DFT results

SnTiO₄ (space group Cmmm) by SOGGA => unit cell volume 134.9 Å³, number of formula units Z 2
ordered Mg₀.₅Cd₀.₅Te (space group P4̄m2) by HSEsol => unit cell volume 134.5 Å³, number of atoms in the cell 4, volume per atom 33.63 Å³
SnPdS (space group P2₁3) by DFT (PBEsol) => cell volume V 227.9 Å³, number of atoms in the cell 12, volume per atom 18.99 Å³
SnCdPb₂Se₄ (space group R3̄m) by BEEF-vdW => cell volume (hexagonal axes) 687.6 Å³, number of atoms in the cell 24